DFT-r2SCAN run on MoRh2Ga intermetallic (I4/mmm) finished: cell volume = 113.8 Å³, number of atoms in the cell = 8
optB88-vdW run on HfTaC2 (hafnium tantalum carbide) (P4/mmm) finished: cell volume = 47.01 Å³, number of atoms in the cell = 4, volume per atom = 11.75 Å³
vdW-DF3-opt2 run on Sn2P2S6 (Pc) finished: cell volume = 453.4 Å³, number of formula units Z = 2
DFT-r2SCAN run on RbAc3Pt8 intermetallic (R3m) finished: cell volume (hexagonal axes, 36 atoms) = 756.0 Å³, volume per atom = 21.00 Å³
DFT-r2SCAN run on MgFeAlH6 (magnesium iron aluminum hydride) (F-43m) finished: cell volume = 237.6 Å³, number of formula units Z = 4
DFT-r2SCAN run on cubic BZO (Pm-3m) finished: cell volume (5 atoms) = 74.29 Å³, volume per atom = 14.86 Å³
DFT-r2SCAN run on PbMgSSe (P4/mmm) finished: cell volume (Z = 1) = 96.62 Å³, volume per atom = 24.16 Å³
DFT-PBEsol run on In4AlN4Sb (R3m) finished: cell volume (hexagonal axes, Z = 3) = 511.8 Å³
r²SCAN+rVV10 run on KRh2P2 (potassium rhodium phosphide) (I4/mmm) finished: cell volume (10 atoms) = 196.3 Å³
PET-MAD-S 1.6 (machine-learned potential) run on Ga2PSb (R3m) finished: cell volume (hexagonal axes) = 293.1 Å³, number of formula units Z = 3, volume per atom = 24.43 Å³
GAM run on Ru2In3Pb intermetallic (Fmmm) finished: cell volume (Z = 4) = 552.4 Å³, volume per atom = 23.02 Å³
DFT-r2SCAN run on FrNa2I2Br (Cm) finished: cell volume (Z = 4) = 931.7 Å³, volume per atom = 38.82 Å³
CHGNet 0.3.0 (machine-learned potential) run on CoP (I41md) (remark: doubtful: it relaxed to a cell whose proportions differ from the given one's by over 8%) finished: cell volume = 93.11 Å³, number of atoms in the cell = 8
SevenNet-0 (machine-learned potential) run on Ca2Bi2O7 (calcium bismuth oxide) (Imma) finished: cell volume (44 atoms) = 650.0 Å³
GFN1-xTB (tight binding) run on VW3Se8 (vanadium tungsten selenide) (Pmm2) finished: cell volume (Z = 1) = 215.7 Å³
DFT-PBEsol run on CuInSTe (Cc) finished: cell volume (Z = 4) = 396.2 Å³